MS2 gives Ga₄AlP₂As₃ (#160) (+1.5% (0001) biaxial strain) a calculated smallest direct gap of 1.277 eV.

r2SCAN+rVV10 predicts that CsHoZnSe₃ (#63) (at 600 kelvin) has a lattice contribution to the thermal conductivity parallel to a of 1.2 W/m-K, a lattice thermal conductivity along the b axis of 0.35 W/m-K and a lattice part of the thermal conductivity along c of 0.74 W/m-K.

PBEsol gives Sc₆RuP₂ (#189) an E_form of -0.87 eV per atom.

r2SCAN+rVV10 predicts that RbNdTe₄ (#125) (at 300 kelvin) has a median group velocity of heat-carrying phonons along the direction of highest thermal conductivity of 1.4 km s⁻¹ and a median lifetime of the phonons responsible for heat conduction along the easiest heat-flow direction of 10 ps.

HSE06 gives Li on the Ga site next to Li on the Ga site in beta-Ga₂O₃ (remark: the host may rearrange around Li_Ga–Li_Ga(+2); shallow levels aren't counted) a highest thermodynamically stable charge state of 2 e.

r2SCAN+rVV10 predicts that Sr₄N₂AtBr (#166) has a calculated smallest direct band-gap energy E_g,dir of 2.25 eV, a calculated band gap with SOC of 1.71 eV and a calculated lowest direct energy gap with spin–orbit effects of 1.71 eV.

r2SCAN with HSE06 band edges gives a Pr vacancy in LiPrO₂ (#14) (remark: further charges may be stable) an emission bandwidth at 300 K for electron capture by a center of charge -2 of 0.67 eV.

optB88-vdW predicts that CuAg₇Ge (#44) (remark: doubtful: it includes the strain energy of another functional's geometry) has a mixing enthalpy with respect to I4/mmm Cu₈Ge and I4/mmm Ag₈Ge of 32.56 meV per atom.

r2SCAN + SOC predicts that TaCoNiRh (Pmmm) has a spin contribution to the magnetization of 0.19 T.

r2SCAN predicts that ScHfPt₄Ga₂ (#187) has a bare Drude plasma energy of 4.66 eV, a minimum unscreened plasma energy over polarizations of 2.82 eV, a first (lowest) plasmon energy of 14.03 eV, a total solar absorptance of an opaque surface of 47 %, a light transmittance τ_v of a 10 nm layer of 36 % and a hyperbolic spectral bandwidth Δ(ħω) of 0.00 eV.

r2SCAN+rVV10 gives ZrTi₂Se₆ (#12) a plasmonic quality factor −ε_1/ε_2 at 633 nm of 0.15, a total solar absorptance of an opaque surface of 60 %, a light transmittance τ_v of a 10 nm layer of 54 %, a hyperbolic spectral bandwidth Δ(ħω) of 0.00 eV and an average imaginary part of the interband relative permittivity (800–2500 nm) of 9.5.

HSE06 predicts that Mn₃V₂Si₃O₁₂ (#2) has a largest magnitude of the magnetisation integrated over one Mn-centred atomic sphere of 4.41 μB and a largest magnitude of the magnetisation integrated over one V-centred atomic sphere of 1.56 μB.

SevenNet-0 (machine-learned potential) gives Ca3ScTi2O9 (P-3m1) an E_form of -3.01 eV per atom.

GW (G0W0@r2SCAN) predicts that Cd2V2O7 (C2/m) has a calculated band gap of 4.35 eV.

PBEsol gives F on the O site in η-Ti₃Cu₃O (1/4 substitution) (remark: doubtful: the average over energy may be far from the value at the Fermi level itself, and can even change the other way) a D(E) averaged from about 0.4 eV below to about 0.4 eV above E_F of 0.934 states/eV per atom.

r2SCAN predicts that Sr₂Nb₂S₇ (#36) has a lowest zone-center optical phonon frequency (negative if imaginary) of -87.57 cm⁻¹, an average ε_∞ of 9.257 and a long-wavelength index of refraction (isotropic average) of 3.042.

r2SCAN with HSE06 band edges gives Li on the Hg site in aktashite (Cu₆Hg₃As₄S₁₂) (at the chemical potential limit most favorable to the defect) a defect formation energy at the valence band maximum (q = 0) of 0.14 eV and a defect formation energy at the valence band maximum (q = -1) of 0.18 eV.

HSE06 predicts that a random alloy of Ba0.108Sr0.892O (Fm-3m) has a calculated band gap of 4.53 eV.

r2SCAN predicts that NbNi₂Pd (#59) has a shear modulus μ of 69.2 GPa, a tensile modulus of 188 GPa, a Poisson's ratio of 0.36, a crystal density of 9.98 g cm⁻³, a B of 223 GPa and a universal anisotropy index A^U of 0.94.

r2SCAN+rVV10 gives PdBr2 (C2/c) an E_form of -0.38 eV per atom. When PdBr2 (P21/c) is measured, the formation enthalpy is -104.2 kJ/mol (298 K).

r2SCAN gives La₂Mg₁₆Sn (#160) a N_5d(E_F) of La in states/(eV·La atom) of 0.80, a N_4f(E_F) of La in states/(eV·La atom) of 0.11, a N_5s(E_F) of Sn in states/(eV·Sn atom) of 0.047 and a N_5p(E_F) of Sn in states/(eV·Sn atom) of 0.20.

r2SCAN gives CaAgTeF (#129) a shear modulus μ of 26.2 GPa, a tensile modulus of 68.4 GPa, a Poisson's ratio of 0.30, a crystal density of 5.87 g cm⁻³, a B of 58.1 GPa and a universal anisotropy index A^U of 0.13.

r2SCAN gives Ti₃WIr₂ (#123) a unit-cell edge length a of 3.118 Å, a c of 9.347 Å, a crystal density of 13.01 g cm⁻³ and a mean nearest-neighbor separation of 2.676 Å.

r2SCAN predicts that Sr₂Zn₁₅In₂ (#166) has a N_4d(E_F) of Sr in states/(eV·Sr atom) of 0.53, a N_3d(E_F) of Zn in states/(eV·Zn atom) of 0.005, a N_5s(E_F) of In in states/(eV·In atom) of 0.025 and a N_5p(E_F) of In in states/(eV·In atom) of 0.25.